1. copper dialuminide (CuAl2) [Cmcm]: GGA-PBEsol unit cell volume 171.4 Å³, number of atoms in the cell 12
2. ordered Mg0.2Zn0.8Se0.2S0.4Te0.4 [Cm]: GGA-PBEsol cell volume 477.3 Å³, number of atoms in the cell 20
3. MnCr2SnSe6 [R3]: MACE-MPA-0 (machine-learned potential) volume of the conventional unit cell (hexagonal axes, Z = 3) 667.7 Å³, volume per atom 22.26 Å³
4. AgInSnO4 [Pmc21]: r²SCAN volume of the unit cell (14 atoms) 184.4 Å³
5. La4Zn3Al [R-3m]: r²SCAN cell volume (hexagonal axes, Z = 3) 643.2 Å³
6. ordered Na0.5Li0.5SnCl3 [R3]: HISS+SOC conventional cell volume (hexagonal axes) 861.4 Å³, number of atoms in the cell 30
7. GeSi4C4Sn [P3m1]: rev-vdW-DF2 unit-cell volume 134.1 Å³, number of formula units Z 1
8. RbAlHf2O6 [P4/mmm]: GGA-PBEsol unit cell volume 141.4 Å³, number of formula units Z 1
9. PbCdH4 [P4/mmm]: DFT-LDA volume of the conventional unit cell 70.50 Å³, number of formula units Z 1
10. Pt3Zn7 [Im-3m]: PET-OMAD-S (machine-learned potential) volume of the conventional unit cell (Z = 4) 663.1 Å³, volume per atom 16.58 Å³
11. MgZrAs2 [R-3m]: r²SCAN volume of the unit cell (hexagonal axes, Z = 3) 250.1 Å³
12. TaPdCu [P-6m2]: GGA-PBEsol unit cell volume 43.21 Å³, number of atoms in the cell 3
13. GaAsO3 [R3m]: DFT-LDA cell volume V (hexagonal axes, 15 atoms) 179.2 Å³
14. Mn3FeNiBi2 [Ima2]: r²SCAN unit cell volume 523.0 Å³, number of atoms in the cell 28, volume per atom 18.68 Å³
15. Ni2ZnGa2 [P4/mbm]: r²SCAN volume of the unit cell (10 atoms) 129.0 Å³
16. Li2LuBiS4 [C2/m]: PET-MAD-S 1.6 (machine-learned potential) unit cell volume (16 atoms) 326.4 Å³, volume per atom 20.40 Å³
17. KAg3ZrSe2S2 [Cmm2]: r²SCAN conventional cell volume (18 atoms) 502.8 Å³
18. Zr2CoSi [Pmc21]: GGA-PBEsol cell volume (8 atoms) 134.3 Å³
19. TaPt [P4/mmm]: DFT-LDA unit cell volume 31.05 Å³, number of formula units Z 1
20. Ag4CuNiSn2 [Pm]: PET-OMat-S (machine-learned potential) volume of the conventional unit cell 140.4 Å³, number of formula units Z 1, volume per atom 17.55 Å³
21. CuPt14TcO16 [P-1]: r²SCAN unit cell volume (32 atoms) 410.2 Å³
22. CuGaSnSeS3 [P1]: HSEsol cell volume 155.0 Å³, number of atoms in the cell 7
23. Al2S3 [Cc]: GGA-PBE unit cell volume 450.2 Å³, number of atoms in the cell 20
24. Sc4GeSe2S [P2/m]: GGA-PBEsol unit cell volume 153.6 Å³, number of atoms in the cell 8, volume per atom 19.20 Å³
25. ScMg3 [Pm-3m]: PET-OMat-S (machine-learned potential) volume of the unit cell (Z = 1) 91.87 Å³
26. MnBiS2Cl [Pnma]: HSE (remark: not the ground state) unit-cell volume 462.1 Å³, number of atoms in the cell 20
27. RbScTe2 [R-3m]: PET-OMat-S (machine-learned potential) conventional cell volume (hexagonal axes, Z = 3) 417.2 Å³
28. Sr2PdMgO4 [P4/mmm]: DFT-LDA cell volume V 133.5 Å³, number of atoms in the cell 8
29. HfIr3 [Pm-3m]: r²SCAN volume of the unit cell 61.26 Å³, number of atoms in the cell 4, volume per atom 15.32 Å³
30. SiGe3O8 [P1]: GGA-PBEsol cell volume 201.0 Å³, number of formula units Z 1
31. NbNi3 [Pm-3n]: r²SCAN+rVV10 unit-cell volume 97.48 Å³, number of formula units Z 2
32. calcium fluoride (CaF2) [P42/mnm]: r²SCAN cell volume 95.04 Å³, number of atoms in the cell 6, volume per atom 15.84 Å³